DFT (r2SCAN) gives LaPdZn₁₁ (C2/m) a mean energy of a set of vacancies of 0.91 eV.

DFT (r2SCAN) gives Sr2MgAg2 (C2/c) a mean energy of a set of vacancies of 1.02 eV.

DFT (r2SCAN) predicts that Mg₆Rh (Cmcm) has a mean energy of a set of vacancies of 0.97 eV.

DFT (r2SCAN) gives CaNi₂Si₃ (C2/m) a mean energy of a set of vacancies of 0.79 eV.